Simulation summary

L10 NiCu (P4/mmm, tetragonal) by r2SCAN => unit cell volume 21.78 Å³, number of atoms in the cell 2, volume per atom 10.89 Å³
tetragonal Cu2ZnCl4 (I-42m, tetragonal) by r2SCAN+rVV10 => cell volume V (14 atoms) 291.6 Å³, volume per atom 20.83 Å³
cubic HgRhNiIn (F-43m, cubic) by r2SCAN+rVV10 => cell volume V 251.3 Å³, number of formula units Z 4
hexagonal BaIn2P2 (P63/mmc, hexagonal) by r2SCAN+rVV10 => volume of the conventional unit cell (10 atoms) 277.5 Å³
trigonal NaZn2Bi2 (P-3m1, trigonal) by r2SCAN+rVV10 => cell volume V 132.8 Å³, number of atoms in the cell 5
rhombohedral indium(II) telluride (R3m, rhombohedral) by HSE06+D3 => cell volume (hexagonal axes, Z = 6) 406.8 Å³
ScVB4 (P6/mmm) by r2SCAN => cell volume 52.62 Å³, number of formula units Z 1, volume per atom 8.770 Å³
monoclinic C10H18N2O5 (P21, monoclinic) by r2SCAN+rVV10 => unit cell volume (70 atoms) 562.1 Å³, volume per atom 8.030 Å³
alpha-quartz germanium(IV) oxide (P3121, trigonal) by PBE+D3(BJ) => conventional cell volume (Z = 3) 123.4 Å³
cubic perovskite strontium hafnium oxide by r2SCAN => volume of the unit cell (Z = 1) 69.85 Å³
willemite-II trisilicon tetranitride by PET-OMat-S (machine-learned potential) => conventional cell volume (Z = 4) 273.3 Å³
Rh3CuGa4 (I4/mmm) by r2SCAN => volume of the unit cell 217.6 Å³, number of atoms in the cell 16
orthorhombic Li6Zn5O8 (Pmm2, orthorhombic) by r2SCAN => unit cell volume 192.3 Å³, number of formula units Z 1
orthorhombic NiPtAl14 (Cmmm, orthorhombic) by PBEsol => unit cell volume 487.0 Å³, number of formula units Z 2
cubic W6Ni16Si7 (Fm-3m, cubic) by r2SCAN => unit cell volume 1341 Å³, number of formula units Z 4
orthorhombic Si2GeN4 (Imma, orthorhombic) by PBE => cell volume (28 atoms) 252.8 Å³